Computed values

crystal; symmetry; theory; result
Sc4Zr2In2ON; I4/mmm, No. 139; rMS-RPBEl; "cell volume (Z = 2) 361.4 Å³; volume per atom 18.07 Å³"
Si3BN5; R-3; DFT-r2SCAN; cell volume (hexagonal axes, Z = 18) 1620 Å³
Ca2CrRe2O12; C2/c; DFT-r2SCAN; cell volume (68 atoms) 947.9 Å³
Re2B3; P-6m2; DFT-r2SCAN; "cell volume 96.70 Å³; number of formula units Z 2"
Sr2Pt2In; Immm; DFT-PBE; "cell volume 257.5 Å³; number of atoms in the cell 10"
Sb4Te2Se; R-3m, No. 166; r2SCAN+rVV10; "cell volume (hexagonal axes) 652.1 Å³; number of formula units Z 3; volume per atom 31.05 Å³"
YGa2Ge2; I4/mmm, No. 139; r2SCAN+D3(BJ)-ATM; "cell volume 200.3 Å³; number of formula units Z 2"
InGaNSb; Pmn2_1, No. 31; MACE-MPA-0 (machine-learned potential); "cell volume 174.6 Å³; number of atoms in the cell 8; volume per atom 21.82 Å³"